Computed values

With r2SCAN meta-GGA, we obtain for NbScLaNaO₆ (C2/m) a quadrupole coupling size (La) of 70.4 MHz, a highest NQR line (La) of 14.7 MHz, a field gradient Vzz (Sc) of -0.109 ×10²¹ V/m², a field gradient's asymmetry (Sc) of 0.93, a quadrupole coupling size (Sc) of 0.577 MHz and a highest NQR line (Sc) of 0.112 MHz.
With r2SCAN meta-GGA, we obtain for monoclinic lanthanum tantalate a quadrupole coupling size (Ta) of 823 MHz and a highest NQR line (Ta) of 171 MHz.
Calculations on CoMg₂Tl₃F₉ (P-3m1) with r2SCAN+U yield a quadrupole coupling size (Co) of 91.0 MHz and a highest NQR line (Co) of 19.5 MHz.
Calculations on LiNH₃At (P2₁) with r2SCAN+rVV10 yield a quadrupole coupling size (N) of 3.57 MHz, a highest NQR line (N) of 2.69 MHz, a field gradient Vzz (At) of -8.59 ×10²¹ V/m² and a field gradient's asymmetry (At) of 0.48.
Calculations on BiY₄SbSe₂ (P2/m) with r2SCAN+rVV10 yield a quadrupole coupling size (Sb) of 30.3 MHz and a highest NQR line (Sb) of 9.09 MHz.
Calculations on CdCaRb₂Sb₂ (Ibam) with r2SCAN+rVV10 yield a quadrupole coupling size (Sb) of 239 MHz and a highest NQR line (Sb) of 67.8 MHz.
Calculations on KCuC2 (P42/mmc) with r2SCAN meta-GGA yield a quadrupole coupling size (Cu) of 101 MHz, a highest NQR line (Cu) of 50.6 MHz, a field gradient Vzz (C) of -5.30 ×10²¹ V/m² and a field gradient's asymmetry (C) of 0.05.
Calculations on HfCuZnSn (Pmmm) with r2SCAN meta-GGA yield a quadrupole coupling size (Cu) of 13.6 MHz, a highest NQR line (Cu) of 6.95 MHz, a field gradient Vzz (Zn) of 4.78 ×10²¹ V/m², a field gradient's asymmetry (Zn) of 0.62, a quadrupole coupling size (Zn) of 14.1 MHz and a highest NQR line (Zn) of 3.97 MHz.
Calculations on PtRh₂Mg₃GdLa₂ (Amm2) with r2SCAN meta-GGA yield a quadrupole coupling size (Gd) of 108 MHz, a highest NQR line (Gd) of 54.3 MHz, a field gradient Vzz (Rh) of 6.85 ×10²¹ V/m² and a field gradient's asymmetry (Rh) of 0.70.
With r2SCAN meta-GGA, we obtain for MnHfSi (Pnma) a quadrupole coupling size (Mn) of 12.3 MHz, a highest NQR line (Mn) of 3.27 MHz, a field gradient Vzz (Si) of 1.11 ×10²¹ V/m² and a field gradient's asymmetry (Si) of 0.63.
With r2SCAN meta-GGA, we obtain for Al₃Ga₂Sc (C2/c) a quadrupole coupling size (Ga) of 18.3 MHz and a highest NQR line (Ga) of 10.1 MHz.
Calculations on AlZn₂Pd₈ (C2/m) with r2SCAN meta-GGA yield a quadrupole coupling size (Al) of 3.83 MHz and a highest NQR line (Al) of 1.07 MHz.
Calculations on Th₂MnN₄ (I4/mmm) with r2SCAN meta-GGA yield a quadrupole coupling size (Th) of 1860 MHz and a highest NQR line (Th) of 558 MHz.
Calculations on BaZnMnF7 (P21/c) with r2SCAN+U yield a quadrupole coupling size (Zn) of 12.4 MHz, a highest NQR line (Zn) of 3.58 MHz, a field gradient Vzz (Mn) of -7.29 ×10²¹ V/m², a field gradient's asymmetry (Mn) of 0.70, a quadrupole coupling size (Mn) of 58.2 MHz and a highest NQR line (Mn) of 16.2 MHz.
With r2SCAN+rVV10, we obtain for Na2SbBr5 (C2) a quadrupole coupling size (Sb) of 27.7 MHz and a highest NQR line (Sb) of 8.29 MHz.
With r2SCAN meta-GGA, we obtain for AlCaSi (I4₁md) a quadrupole coupling size (Al) of 4.09 MHz, a highest NQR line (Al) of 1.22 MHz, a field gradient Vzz (Si) of 0.91 ×10²¹ V/m² and a field gradient's asymmetry (Si) of 0.99.
Calculations on BiHP4O12 (P-1) with r2SCAN meta-GGA yield a quadrupole coupling size (H) of 0.216 MHz and a highest NQR line (H) of 0.168 MHz.
Calculations on MnSrN₃ (Cmcm) with r2SCAN meta-GGA yield a quadrupole coupling size (Mn) of 15.6 MHz and a highest NQR line (Mn) of 4.49 MHz.
With r2SCAN+rVV10, we obtain for C₁₀H₁₂CoN₂O₆S (C2/c) a quadrupole coupling size (Co) of 138 MHz, a highest NQR line (Co) of 29.1 MHz, a field gradient Vzz (S) of -0.81 ×10²¹ V/m², a field gradient's asymmetry (S) of 0.34, a quadrupole coupling size (S) of 1.35 MHz and a highest NQR line (S) of 0.689 MHz.
With r2SCAN+U, we obtain for CuMgS₂O₈ (P2₁/c) a quadrupole coupling size (Mg) of 4.95 MHz, a highest NQR line (Mg) of 1.35 MHz, a field gradient Vzz (S) of -1.84 ×10²¹ V/m², a field gradient's asymmetry (S) of 0.71, a quadrupole coupling size (S) of 3.08 MHz and a highest NQR line (S) of 1.67 MHz.
Calculations on Al₃ZrSc₅ (P6₃/mcm) with r2SCAN meta-GGA yield a quadrupole coupling size (Al) of 2.95 MHz and a highest NQR line (Al) of 0.883 MHz.
With r2SCAN meta-GGA, we obtain for PdMnZr₂ (P4/mmm) a quadrupole coupling size (Mn) of 5.85 MHz, a highest NQR line (Mn) of 1.76 MHz, a field gradient Vzz (Pd) of -3.49 ×10²¹ V/m², a field gradient's asymmetry (Pd) of 0.00, a quadrupole coupling size (Pd) of 55.7 MHz and a highest NQR line (Pd) of 16.7 MHz.
With r2SCAN+U, we obtain for CrMnO₃ (P-1) a quadrupole coupling size (Cr) of 3.54 MHz and a highest NQR line (Cr) of 1.96 MHz.
With r2SCAN+rVV10, we obtain for Rb2LiTlTe2 (Ibam) a quadrupole coupling size (Li) of 0.034 MHz, a highest NQR line (Li) of 0.018 MHz, a field gradient Vzz (Tl) of -7.06 ×10²¹ V/m², a field gradient's asymmetry (Tl) of 0.26, a field gradient Vzz (Te) of 4.87 ×10²¹ V/m² and a field gradient's asymmetry (Te) of 0.32.
Calculations on Rb2ZnGe2O6 (C2221) with r2SCAN meta-GGA yield a quadrupole coupling size (Zn) of 7.76 MHz, a highest NQR line (Zn) of 2.27 MHz, a field gradient Vzz (Ge) of -7.95 ×10²¹ V/m², a field gradient's asymmetry (Ge) of 0.49, a quadrupole coupling size (Ge) of 37.7 MHz and a highest NQR line (Ge) of 6.15 MHz.
With r2SCAN meta-GGA, we obtain for Al₄Au₄Sr (I4/m) a quadrupole coupling size (Al) of 4.78 MHz and a highest NQR line (Al) of 1.28 MHz.
Calculations on Ni₆MoV (Pmm2) with r2SCAN meta-GGA yield a quadrupole coupling size (Mo) of 1.50 MHz and a highest NQR line (Mo) of 0.413 MHz.
With r2SCAN meta-GGA, we obtain for ZrInCuTe₂S (Cmcm) a quadrupole coupling size (In) of 92.5 MHz, a highest NQR line (In) of 15.3 MHz, a field gradient Vzz (Zr) of -2.78 ×10²¹ V/m², a field gradient's asymmetry (Zr) of 0.35, a quadrupole coupling size (Zr) of 11.8 MHz and a highest NQR line (Zr) of 3.47 MHz.
Calculations on Ca2Pt4ZnSn3 (P-4m2) with r2SCAN meta-GGA yield a quadrupole coupling size (Zn) of 1.55 MHz and a highest NQR line (Zn) of 0.464 MHz.
Calculations on Zr2FeIr2CuAl2 (P-4m2) with r2SCAN meta-GGA yield a quadrupole coupling size (Al) of 1.31 MHz and a highest NQR line (Al) of 0.350 MHz.
With r2SCAN+rVV10, we obtain for NaKGe₂Br₆ (C2/c) a quadrupole coupling size (Na) of 1.92 MHz, a highest NQR line (Na) of 1.02 MHz, a field gradient Vzz (Ge) of -6.83 ×10²¹ V/m², a field gradient's asymmetry (Ge) of 0.26, a quadrupole coupling size (Ge) of 32.4 MHz and a highest NQR line (Ge) of 5.37 MHz.
With r2SCAN+rVV10, we obtain for CsSrCdBr5 (C2/c) a quadrupole coupling size (Sr) of 43.9 MHz, a highest NQR line (Sr) of 7.29 MHz, a field gradient Vzz (Cd) of -3.99 ×10²¹ V/m² and a field gradient's asymmetry (Cd) of 0.51.